Calculated properties

At the HSE06 level, Ti on Hf's site next to interstitial O in HfO2 [Pca21] shows a metastable (−/2−) defect level above the top of the valence band of 1.82 eV, a metastable (−/2−) defect level below the bottom of the conduction band of 4.27 eV, a metastable (4−/5−) defect level above the top of the valence band of 5.96 eV and a metastable (4−/5−) defect level below the bottom of the conduction band of 0.12 eV.
At the r²SCAN level, the zinc-germanium pair (Zn_{Al}–Ge_{Al}) in corundum (Al2O3) shows a metastable (0/−) defect level above the top of the valence band of 5.71 eV, a metastable (−/2−) defect level above the top of the valence band of 4.98 eV and a metastable (2−/3−) defect level above the top of the valence band of 7.26 eV.
According to r²SCAN, a vacancy of O next to interstitial H in Si2N2O [Cmc21] (remark: the atom fills the vacancy) has a metastable (+/0) defect level above the top of the valence band of 3.21 eV and a metastable (0/−) defect level above the top of the valence band of 2.95 eV.
At the HSE06 level, the fluorine-carbon pair (F_{i}–C_{O}) in baddeleyite (ZrO2) (remark: C_O–F_i can rearrange into a lower defect) shows a metastable (2−/3−) defect level above the top of the valence band of 2.91 eV and a metastable (2−/3−) defect level below the bottom of the conduction band of 2.30 eV.
At the HSE06 level, the hydrogen-magnesium pair (H_{i}–Mg_{Ti}) in anatase TiO2 [No. 141] (remark: the host may rearrange around Mg_Ti–H_i(+1)) shows a metastable (+/0) defect level above the top of the valence band of 1.15 eV and a metastable (+/0) defect level below the bottom of the conduction band of 2.49 eV.
At the r²SCAN level, a vacancy of Si next to interstitial H in ZrSiO4 [I41/amd] shows a metastable (−/2−) defect level above the top of the valence band of 1.33 eV and a metastable (2−/3−) defect level above the top of the valence band of 1.61 eV.
At the HSE06 level, the copper-carbon pair (Cu_{i}–C_{O}) in α-quartz SiO2 [No. 154] (remark: the host may rearrange around C_O–Cu_i(-3); C_O–Cu_i(-3) may not be converged) shows a metastable (2−/3−) defect level above the top of the valence band of 6.80 eV and a metastable (2−/3−) defect level below the bottom of the conduction band of 0.98 eV.
According to HSE06, the hydrogen-vacancy pair (H_{i}–V_{Zn}) in zinc blende ZnSe (remark: the host may rearrange around v_Zn–H_i(+1)) has a metastable (+/0) defect level above the top of the valence band of 0.31 eV and a metastable (+/0) defect level below the bottom of the conduction band of 2.11 eV.
At the HSE06 level, the gallium-carbon pair (Ga_{i}–C_{O}) in beta-Ga2O3 [No. 12] shows a metastable (2+/+) defect level above the top of the valence band of 1.74 eV and a metastable (2+/+) defect level below the bottom of the conduction band of 2.45 eV.
At the HSE06 level, the phosphorus-carbon pair (P_{Si}–C_{Si}) in 4H-SiC [No. 186] shows a metastable (+/0) defect level above the top of the valence band of 3.00 eV, a metastable (+/0) defect level below the bottom of the conduction band of 0.14 eV, a metastable (0/−) defect level above the top of the valence band of 2.93 eV and a metastable (0/−) defect level below the bottom of the conduction band of 0.21 eV.
According to HSE06, the nitrogen-aluminum pair (N_{O}–Al_{Si}) in HfSiO4 [No. 141] (remark: Al_Si–N_O(+6) has rearranged away from the named sites; Al_Si–N_O(+6) may not be converged) has a metastable (6+/5+) defect level above the top of the valence band of 1.08 eV and a metastable (6+/5+) defect level below the bottom of the conduction band of 6.16 eV.
According to r²SCAN, the hydrogen-vacancy pair (H_{i}–V_{P}) in zinc blende GaP (remark: v_P–H_i can rearrange into a lower defect) has a metastable (2+/+) defect level above the top of the valence band of 0.73 eV and a metastable (+/0) defect level above the top of the valence band of 0.37 eV.